DFT results

HSE predicts that a defect pair of a substitutional Al impurity at the Zr site and a vacancy on the O sublattice in ZrHfO4 (space group #7) (ordered alloy) has a transition level above valence band (-1/-3) of 5.54 eV and a transition level below conduction band (-1/-3) of 0.05 eV.
r²SCAN predicts that CaY3Si8 (space group P-4m2) has a field gradient Vzz (Ca) of -0.31 ×10²¹ V/m², a field gradient's asymmetry (Ca) of 0.00, a quadrupole coupling size (Ca) of 0.303 MHz and a highest NQR line (Ca) of 0.065 MHz.
r²SCAN predicts that GaIr2BaAs (space group #107) has a mean interband ε2 from 800 to 2500 nm of 17.
HSE06 + SOC gives hole-type charge carriers in perovskite ZrBaS3 (space group #62) a Seebeck coefficient at 900 K (doping 1e+18 per cm³) of 795 μV/K, a Seebeck coefficient at 900 K (doping 1e+19 per cm³) of 597 μV/K, a Seebeck coefficient at 900 K (doping 1e+20 per cm³) of 400 μV/K and a Seebeck coefficient at 900 K (doping 1e+21 per cm³) of 212 μV/K.
r2SCAN+rVV10 shifted to the HSE06 gap gives elpasolite YNaCs2Cl6 an onset of direct absorption at 10 per μm of 6.84 eV, a direct absorption at 589 nm of 0.00 per μm and an efficiency of an ideal solar cell 0.5 μm thick by direct absorption of 0.0 %.
r2SCAN with hybrid band edges predicts that amorphous In0.7B0.3O1.09N0.27 on 4H-SiC (remark: a learned potential made the glass) has a hole barrier of 1.411 eV.
HSEsol gives V2O5 (space group #85) a computed band gap of 2.5 eV. In experiments on V2O5 (Pmmn), the band gap is 2.24 eV (single crystal).
r2SCAN shifted to the HSE06 gap gives LiNa3P2O7 (space group #20) a refractive index at long wavelengths of 1.53, an electronic permittivity of 2.34, a refractive index at 589 nm of 1.54, a birefringence at long wavelengths of 0.009, a birefringence at 589 nm of 0.009 and a Abbe number of 81.
r2SCAN+U predicts that triplite LiCuSO4F has an energy above hull of 4 meV/atom and a density of 3.53 g/cm³.
r2SCAN+rVV10 with HSE06 band edges gives the AlP(110) [F-43m]/BaMg2P2(0001) [P-3m1] heterojunction a valence offset (film less substrate) of -0.0601 eV and a conduction offset (film less substrate) of 0.449 eV.
r²SCAN gives Nb15Ta (space group #65) a mean Bader charge (Ta) of -0.20 e and a mean Bader charge (Nb) of 0.01 e.
r2SCAN with HSE06 band edges gives a substitutional Ga impurity at the Ge site in trirutile-type Li2GeF6 (remark: further charges may be stable) an emission width at 300 K (electron capture at charge 0) of 0.89 eV.
r²SCAN gives RuLa3Sr (space group #65) a plasma frequency of 2.28 eV, a rms Fermi velocity of 2.72 ×10⁵ m/s, a resistivity times mean free path of 27.8 ×10⁻¹⁶ Ω m², a lowest plasma frequency of 2.16 eV, a highest plasma frequency of 2.43 eV and a resistivity times mean free path along best axis of 23.1 ×10⁻¹⁶ Ω m².
r²SCAN gives In6PtPd5 (space group #65) a computed band gap with spin-orbit coupling of 0.00 eV.
r²SCAN predicts that Li4Be3(PO4)3I (space group P-43n) has an energy above hull of 0.0 meV/atom, a cohesive energy of 5.37 eV/atom, a density of 2.86 g/cm³ and a formation energy with spin-orbit coupling of -2.619 eV/atom.
r2SCAN+rVV10 predicts that the (101) facet of CuLaSb2 (space group #129) (top layer Sb, then CuSb) has a surface energy of 0.9 J/m².